DFT results

## Cs2LaU3O12 (R-3m)
HSE06 results
calculated single-spin-channel band gap: 3.88 eV

## rhombohedral Li2Fe3PtO8 (R-3m)
HSE06 results
calculated single-spin-channel band gap: 2.82 eV

## Cs2Pt3PaO12 (R-3m)
HSE06 results
calculated single-spin-channel band gap: 3.32 eV

## Li4MnPu3Se8 (R-3m)
HSE06 results
calculated single-spin-channel band gap: 3.10 eV

## spinel Ni3O4
HSE06 results
calculated single-spin-channel band gap: 5.18 eV

## tetragonal CaV3O6 (P4_2/nmc)
HSE06 results
calculated single-spin-channel band gap: 4.89 eV

## orthorhombic AgMnUSe4 (Imma)
HSE06 results
calculated single-spin-channel band gap: 2.33 eV

## monoclinic Cs2BaV3F12 (C2/m)
HSE06 results
calculated single-spin-channel band gap: 7.89 eV

## orthorhombic CaZr2F11 (Ibam)
HSE06 results
calculated single-spin-channel band gap: 8.46 eV

## monoclinic Sr3Ca5Mn7FeO24 (Cm)
HSE06 results
calculated single-spin-channel band gap: 2.06 eV

## Sr5Ca3Mn4Fe4O24 (Cm)
HSE06 results
calculated single-spin-channel band gap: 2.17 eV

## trigonal Cs3Na2YF9 (P-3m1)
HSE06 results
calculated single-spin-channel band gap: 9.35 eV